- yttrium gold sulfide (YAuS$_2$) in R$\bar{3}$m, H interstitial (H$_{\mathrm{i}}$): r2SCAN+rVV10 with HSE06 band edges (remark: further charges may be stable) transition level above valence band (+1/-1) 1.24 eV, transition level below conduction band (+1/-1) 1.52 eV
- thallium tantalum sulfide (TlTaS$_3$) in Pnma, native Ta interstitial (Ta$_{\mathrm{i}}$): r2SCAN with HSE06 band edges (remark: further charges may be stable) transition level above valence band (+5/+4) 0.98 eV, transition level below conduction band (+5/+4) 0.11 eV, transition level above valence band (+4/+3) 1.02 eV, transition level below conduction band (+4/+3) 0.07 eV, transition level above valence band (+3/+2) 1.05 eV, transition level below conduction band (+3/+2) 0.04 eV
- Be2Ge2As3P in C2, As vacancy, site 2a at 0 0.77 0: DD-RSH-CAM transition level above valence band (+1/0) 0.55 eV, transition level below conduction band (+1/0) 0.79 eV, transition level above valence band (0/-1) 0.87 eV, transition level below conduction band (0/-1) 0.47 eV
- Ac$_3$Si$_2$S$_8$I in C2/c, antisite Si on the S sublattice (Si$_{\mathrm{S}}$), site 8f at 0.22 0.43 0.41: r2SCAN+rVV10 with HSE06 band edges (remark: further charges may be stable) transition level above valence band (+4/+2) 1.08 eV, transition level below conduction band (+4/+2) 2.93 eV, transition level above valence band (+2/+1) 1.34 eV, transition level below conduction band (+2/+1) 2.67 eV, transition level above valence band (+1/0) 1.57 eV, transition level below conduction band (+1/0) 2.43 eV
- antimony sulfide (Sb$_2$S$_3$) in C2/m, Te substituting for Sb (Te$_{\mathrm{Sb}}$), site 4i at 0.13 0 0.49: r2SCAN+rVV10 with HSE06 band edges transition level above valence band (+1/-1) 1.02 eV, transition level below conduction band (+1/-1) 0.59 eV
- ilmenite-type MgSnO3 in R-3, Li on Mg's site: DD-RSH-CAM transition level above valence band (+1/0) 1.95 eV, transition level below conduction band (+1/0) 4.08 eV, transition level above valence band (0/-1) 2.29 eV, transition level below conduction band (0/-1) 3.74 eV
- SrCuScSe$_2$S in Cmcm, Li substituting for Sr (Li$_{\mathrm{Sr}}$): r2SCAN with HSE06 band edges transition level above valence band (0/-1) 0.02 eV, transition level below conduction band (0/-1) 1.59 eV
- zircon-type hafnium orthosilicate, P substituting for Si complexed with La substituting for Hf (P$_{\mathrm{Si}}$–La$_{\mathrm{Hf}}$): r²SCAN (remark: La_Hf–P_Si(-4) has rearranged away from the named sites; some electrons of La_Hf–P_Si(-4) may be the host's own; La_Hf–P_Si(-4) may not be converged) transition level above valence band (-2/-4) 5.89 eV
- C$_6$H$_{11}$N$_3$ in C2/c, N-site vacancy (V$_{\mathrm{N}}$), site 8f at 0.22 0.03 0.06: DD-RSH-CAM (remark: further charges may be stable) transition level above valence band (+1/-1) 4.73 eV, transition level below conduction band (+1/-1) 2.81 eV
- potassium orthostannate (K$_4$SnO$_4$) in P$\bar{1}$, native O interstitial (O$_{\mathrm{i}}$): r2SCAN with HSE06 band edges transition level above valence band (+1/0) 0.65 eV, transition level below conduction band (+1/0) 3.36 eV, transition level above valence band (0/-1) 2.29 eV, transition level below conduction band (0/-1) 1.72 eV, transition level above valence band (-1/-2) 3.39 eV, transition level below conduction band (-1/-2) 0.62 eV
- rock-salt YN in Fm-3m, Ca on Y's site: HSE06 transition level above valence band (0/-1) 0.00 eV, transition level below conduction band (0/-1) 1.10 eV
- Cd4Se3S in Pmn21, Fe on Cd's site, site 2a at 0 0.83 0.48: r2SCAN+rVV10 with HSE06 band edges transition level above valence band (+1/0) 0.91 eV, transition level below conduction band (+1/0) 0.81 eV
- rhombohedral yttrium oxyfluoride, Zr substituting for Y (Zr$_{\mathrm{Y}}$): r2SCAN with HSE06 band edges transition level above valence band (+1/0) 5.53 eV, transition level below conduction band (+1/0) 1.12 eV, transition level above valence band (0/-1) 5.92 eV, transition level below conduction band (0/-1) 0.72 eV, transition level above valence band (-1/-2) 6.32 eV, transition level below conduction band (-1/-2) 0.33 eV
- hexagonal yttrium oxysulphide in P$\bar{3}$m1, O-site vacancy (V$_{\mathrm{O}}$): DD-RSH-CAM transition level above valence band (-1/-2) 4.60 eV, transition level below conduction band (-1/-2) 0.28 eV
- NH4CsF2 in Pnma, interstitial H: r2SCAN with HSE06 band edges transition level above valence band (+1/-1) 5.35 eV, transition level below conduction band (+1/-1) 2.37 eV
- magnesium zinc oxide (MgZn$_7$O$_8$) in P3m1, F substituting for O (F$_{\mathrm{O}}$), site 1a at 0 0 0.38: r2SCAN with HSE06 band edges transition level above valence band (+1/0) 2.77 eV, transition level below conduction band (+1/0) 0.04 eV
- Be$_2$GeSiAs$_4$ in I$\bar{4}$, Al substituting for Si (Al$_{\mathrm{Si}}$): HSE06 transition level above valence band (0/-1) 0.04 eV, transition level below conduction band (0/-1) 1.21 eV
- cadmium zinc oxide (CdZn$_4$O$_5$) in I$\bar{4}$m2, Li substituting for Cd (Li$_{\mathrm{Cd}}$): r2SCAN with HSE06 band edges (remark: further charges may be stable) transition level above valence band (0/-1) 0.28 eV, transition level below conduction band (0/-1) 1.60 eV
- Sr2Zr7O16 in R-3, Sr on Zr's site, site 18f at 0.0 0.37 0.89: HSE06 (remark: further charges may be stable) transition level above valence band (0/-1) 0.43 eV, transition level below conduction band (0/-1) 5.24 eV, transition level above valence band (-1/-2) 0.94 eV, transition level below conduction band (-1/-2) 4.73 eV
- MgZnTeSe in R3m, Se-site vacancy (V$_{\mathrm{Se}}$): r2SCAN+rVV10 with HSE06 band edges transition level above valence band (+2/0) 0.71 eV, transition level below conduction band (+2/0) 1.82 eV, transition level above valence band (0/-1) 2.21 eV, transition level below conduction band (0/-1) 0.32 eV
- monoclinic hafnia in P2$_1$/c, La substituting for Hf (La$_{\mathrm{Hf}}$): HSE06 (remark: the host may rearrange around La_Hf(+1)) transition level above valence band (+1/0) 0.35 eV, transition level below conduction band (+1/0) 5.34 eV
- magnesium copper arsenide (MgCuAs) in P4/nmm, C substituting for As (C$_{\mathrm{As}}$): r2SCAN with HSE06 band edges transition level above valence band (0/-1) 0.01 eV, transition level below conduction band (0/-1) 0.22 eV
- Sb2O3 in Pccn, Te on Sb's site: r2SCAN with HSE06 band edges transition level above valence band (+1/-3) 2.09 eV, transition level below conduction band (+1/-3) 1.10 eV
- CuIn$_2$PS$_2$ in I$\bar{4}$m2, P-site vacancy (V$_{\mathrm{P}}$): r2SCAN with HSE06 band edges transition level above valence band (0/-1) 0.05 eV, transition level below conduction band (0/-1) 0.93 eV